DFT results

At the r²SCAN+rVV10 level, Na3AlBr6 (Cmc21) shows an E above hull of 74 meV atom⁻¹, an energy of cohesion of 3.13 eV atom⁻¹ and a density of 3.17 g cm⁻³.
According to r²SCAN+rVV10 with HSE06 band edges, a FeNi3(111) contact on lithium niobite (0001) (remark: this method failed a lab check: a barrier's change between two metals on one substrate) has a Schottky barrier Φn of 2.21 eV and a Schottky barrier Φp of 0.15 eV.